DFT results

CoRuZrHf in F-43m, No. 216 | r²SCAN+rVV10 | density of states within about 0.2 eV of the Fermi level 0.410 states/eV per atom | mean Fermi velocity 4.538 10⁵ m/s | spin polarisation near the Fermi level 56.15 % | largest spin moment on one atom 1.435 μB
SnAuLa in P63mc, No. 186 | HSE06 | density of states within about 0.2 eV of the Fermi level 0.182 states/eV per atom
HfTiAu2 in P4mm | r²SCAN-L | density of states within about 0.2 eV of the Fermi level 0.522 states/eV per atom | mean Fermi velocity 4.341 10⁵ m/s
AuMo4GeC2 in P-6m2, No. 187, [11-20] axis strained by -2.4%, remaining dimensions unchanged | MS0 | density of states within about 0.2 eV of the Fermi level 0.536 states/eV per atom
Pd2NiMg in P4/mmm, No. 123 | rSCAN (remark: doubtful) | density of states within about 0.2 eV of the Fermi level 0.699 states/eV per atom | mean Fermi velocity 3.474 10⁵ m/s
Ru6Mo in C2/m, No. 12, (100)-oriented surface, 8.4 Å thick film | HSE06 | density of states within about 0.2 eV of the Fermi level 0.717 states/eV per atom
GaMnLa in P4/nmm, No. 129 | WC (remark: not the ground state) | density of states within about 0.2 eV of the Fermi level 0.961 states/eV per atom | spin polarisation near the Fermi level -30.87 % | largest spin moment on one atom 2.693 μB
Mg6Sn5Bi in Immm, (001) surface, 14.5 Å film | HSE06 (remark: doubtful: the cells may differ in a second way, such as a distortion that only some of them made, so their differences needn't come from the stated change) | density of states within about 0.2 eV of the Fermi level 0.361 states/eV per atom
Al3CuIr4 in P4/mmm, No. 123 | PBEsol | density of states within about 0.2 eV of the Fermi level 0.370 states/eV per atom | shear modulus (Hill average) 123.9 GPa | Young's modulus (Hill average) 319.1 GPa | elastic constant C11 380.8 GPa | elastic constant C12 186.0 GPa | elastic constant C13 183.8 GPa
NbSe2 in Fmm2 | HSE06+D3(BJ) | density of states within about 0.2 eV of the Fermi level 0.691 states/eV per atom | mean Fermi velocity 3.329 10⁵ m/s
Pt7Co in Fm-3m, No. 225 | HSE06 | density of states within about 0.2 eV of the Fermi level 0.546 states/eV per atom | spin polarisation near the Fermi level -35.32 % | largest spin moment on one atom 2.521 μB
Ta2FeCoPt4 in Cmmm | LDA | density of states within about 0.2 eV of the Fermi level 0.796 states/eV per atom | spin polarisation near the Fermi level -52.67 % | largest spin moment on one atom 2.106 μB
FeB in P-6m2, +0.75% biaxial strain in the (11-20) plane | PBEsol | density of states within about 0.2 eV of the Fermi level 0.449 states/eV per atom | mean Fermi velocity 3.557 10⁵ m/s | energy relative to the unstrained cell 1.704 meV/atom | mean in-plane stress, positive in tension 4.607 GPa
WAs4 in C2/c, No. 15 | rev-vdW-DF2 | density of states within about 0.2 eV of the Fermi level 0.261 states/eV per atom
Ti2HfScC4 in P2/m, No. 10 | LDA | density of states within about 0.2 eV of the Fermi level 0.286 states/eV per atom
CuAl2-type In2Ag | mBEEF | density of states within about 0.2 eV of the Fermi level 0.383 states/eV per atom
Sc2MgGe2 in P4/mbm, No. 127, +1.5% shear deformation between [001] and [110] | PBEsol | density of states within about 0.2 eV of the Fermi level 0.347 states/eV per atom | energy relative to the unstrained cell 1.087 meV/atom | shear stress 1.233 GPa
AlCo2Nd2 in Immm, No. 71, under 5 GPa | BEEF-vdW | density of states within about 0.2 eV of the Fermi level 1.488 states/eV per atom | spin polarisation near the Fermi level 51.18 % | largest spin moment on one atom 3.092 μB
Zr2MgAs2 in P4/mbm, No. 127, (100)-oriented surface, 14.6 Å thick film | HSE06 | density of states within about 0.2 eV of the Fermi level 0.654 states/eV per atom
vanadium monoxide (VO) in P4/nmm, No. 129, +2.25% shear deformation between [100] and [001] | r²SCAN-L | density of states within about 0.2 eV of the Fermi level 0.707 states/eV per atom | mean Fermi velocity 3.461 10⁵ m/s | energy relative to the unstrained cell -0.356 meV/atom | shear stress -0.068 GPa
1T-tantalum ditelluride in P-3m1, No. 164, atomically thin sheet, 1-layer | N12 | density of states within about 0.2 eV of the Fermi level 0.711 states/eV per atom
Bi4PbSnZnBe in I-4, No. 82 | vdW-DF2 | density of states within about 0.2 eV of the Fermi level 0.271 states/eV per atom
Sn3S4Te2 in P-3m1, No. 164, using the Ti3S4Te2 cell parameters | TPSS | density of states within about 0.2 eV of the Fermi level 0.391 states/eV per atom
SnCuZr in P63mc, No. 186 | rSCAN | density of states within about 0.2 eV of the Fermi level 0.353 states/eV per atom